DFT results

Task: estimate the at 0 K, r²SCAN+D4 result for cinnabar-type HgO.
Answer: largest clamped Pockels coefficient r 3.45 pm/V, largest clamped n³r 40.7 pm/V and clamped n³r over the permittivity along the field in the best direction 4.28 pm/V